Simulation summary

Compound; Space group; Functional; Remark; Result
SrY2Ir2 intermetallic; I4/mmm, No. 139; r2SCAN; -; "elastic stiffness constant C11 108 GPa; elastic stiffness constant C12 59.6 GPa; elastic stiffness constant C13 65.9 GPa; elastic stiffness constant C33 156 GPa; elastic stiffness constant C44 19.8 GPa; elastic stiffness constant C66 44.8 GPa"
FeAs2O; Pmc21, No. 26; r²SCAN+rVV10; elastically unstable; "elastic stiffness constant C44 5.6 GPa; elastic stiffness constant C55 27.8 GPa; elastic stiffness constant C66 -5.2 GPa"
C18H12N2O4; P-1; r²SCAN+rVV10; -; "elastic stiffness constant C45 -0.3 GPa; elastic stiffness constant C46 0.8 GPa; elastic stiffness constant C56 1.5 GPa"
PtAl6Ge2; P-62m; r2SCAN; -; "elastic stiffness constant C11 145 GPa; elastic stiffness constant C12 98.7 GPa; elastic stiffness constant C13 58.0 GPa; elastic stiffness constant C33 134 GPa; elastic stiffness constant C44 35.7 GPa"
copper zinc ruthenium oxide (CuZnRuO4); Imma, No. 74; r2SCAN; -; "elastic stiffness constant C44 55.8 GPa; elastic stiffness constant C55 52.3 GPa; elastic stiffness constant C66 31.7 GPa"
Ag2Au4Zn3; C2/m; r2SCAN; -; elastic stiffness constant C46 16.0 GPa
C17H20F2N4O3S; P1; r²SCAN+rVV10; -; "elastic stiffness constant C44 17.9 GPa; elastic stiffness constant C55 6.0 GPa; elastic stiffness constant C66 9.3 GPa; elastic stiffness constant C14 0.6 GPa; elastic stiffness constant C15 -3.4 GPa; elastic stiffness constant C16 1.2 GPa"
skutterudite Rh2Ge3S3; -; r2SCAN; -; elastic stiffness constant C15 0.3 GPa
NbGa3 intermetallic; I4/mmm, No. 139; r2SCAN; -; "elastic stiffness constant C11 264 GPa; elastic stiffness constant C12 104 GPa; elastic stiffness constant C13 55.8 GPa; elastic stiffness constant C33 275 GPa; elastic stiffness constant C44 88.0 GPa; elastic stiffness constant C66 127 GPa"
Cs2LiScI6; P-3m1; r²SCAN+rVV10; -; "elastic stiffness constant C11 30.2 GPa; elastic stiffness constant C12 9.8 GPa; elastic stiffness constant C13 4.4 GPa; elastic stiffness constant C33 31.1 GPa; elastic stiffness constant C44 1.6 GPa; elastic stiffness constant C14 0.4 GPa"
Nb2WMo8 intermetallic; C2/m, No. 12; r2SCAN; -; "elastic stiffness constant C44 95.0 GPa; elastic stiffness constant C55 105 GPa; elastic stiffness constant C66 96.0 GPa; elastic stiffness constant C15 -20.5 GPa; elastic stiffness constant C25 1.7 GPa; elastic stiffness constant C35 19.8 GPa"
P4S3; Pnma, No. 62; r²SCAN+rVV10; -; "elastic stiffness constant C44 3.5 GPa; elastic stiffness constant C55 10.3 GPa; elastic stiffness constant C66 4.9 GPa"
zinc indium aluminum selenide (Zn3InAlSe6); R3, No. 146; r²SCAN+rVV10; -; elastic stiffness constant C15 -0.1 GPa
InGaSn intermetallic; Fmmm, No. 69; r2SCAN; elastically unstable; "elastic stiffness constant C11 55.9 GPa; elastic stiffness constant C12 46.4 GPa; elastic stiffness constant C13 47.7 GPa; elastic stiffness constant C22 49.2 GPa; elastic stiffness constant C23 41.3 GPa; elastic stiffness constant C33 59.5 GPa"
Ti2NbAl3 intermetallic; Cmmm, No. 65; r2SCAN; -; "elastic stiffness constant C44 128 GPa; elastic stiffness constant C55 128 GPa; elastic stiffness constant C66 104 GPa"
BiZn2SbO6; R3, No. 146; r2SCAN; -; "elastic stiffness constant C11 256 GPa; elastic stiffness constant C12 122 GPa; elastic stiffness constant C13 76.9 GPa; elastic stiffness constant C33 103 GPa; elastic stiffness constant C44 47.2 GPa; elastic stiffness constant C14 -3.7 GPa"
Y4SnPS2; P2/m; r2SCAN; -; "elastic stiffness constant C11 140 GPa; elastic stiffness constant C12 42.9 GPa; elastic stiffness constant C13 49.7 GPa; elastic stiffness constant C22 127 GPa; elastic stiffness constant C23 57.3 GPa; elastic stiffness constant C33 132 GPa"
Ta14NbRu intermetallic; Cmmm, No. 65; r2SCAN; -; "elastic stiffness constant C11 297 GPa; elastic stiffness constant C12 161 GPa; elastic stiffness constant C13 162 GPa; elastic stiffness constant C22 297 GPa; elastic stiffness constant C23 168 GPa; elastic stiffness constant C33 299 GPa"
C9H14CuF3O3S; P-1, No. 2; r²SCAN+rVV10; -; "elastic stiffness constant C24 -1.3 GPa; elastic stiffness constant C25 1.0 GPa; elastic stiffness constant C26 2.3 GPa; elastic stiffness constant C34 -2.5 GPa; elastic stiffness constant C35 1.9 GPa; elastic stiffness constant C36 -1.4 GPa"
Ti5Pd6Al intermetallic; Immm, No. 71; r2SCAN; -; "elastic stiffness constant C11 199 GPa; elastic stiffness constant C12 163 GPa; elastic stiffness constant C13 123 GPa; elastic stiffness constant C22 201 GPa; elastic stiffness constant C23 155 GPa; elastic stiffness constant C33 209 GPa"
LaPdCuAl2; P4/nmm; r2SCAN; -; "elastic stiffness constant C11 142 GPa; elastic stiffness constant C12 51.0 GPa; elastic stiffness constant C13 82.8 GPa; elastic stiffness constant C33 113 GPa; elastic stiffness constant C44 48.9 GPa; elastic stiffness constant C66 21.4 GPa"
C6H6N4O3Pb; P-1, No. 2; r²SCAN+rVV10; -; "elastic stiffness constant C11 28.0 GPa; elastic stiffness constant C12 18.6 GPa; elastic stiffness constant C13 13.7 GPa; elastic stiffness constant C22 62.3 GPa; elastic stiffness constant C23 20.5 GPa; elastic stiffness constant C33 47.3 GPa"
barium bismuth fluoride (BaBi2F12); P-1, No. 2; r²SCAN+rVV10; -; "elastic stiffness constant C11 52.9 GPa; elastic stiffness constant C12 16.7 GPa; elastic stiffness constant C13 18.4 GPa; elastic stiffness constant C22 53.0 GPa; elastic stiffness constant C23 19.7 GPa; elastic stiffness constant C33 47.9 GPa"
AgMg(SO4)2; C2/m, No. 12; r2SCAN; -; elastic stiffness constant C46 61.2 GPa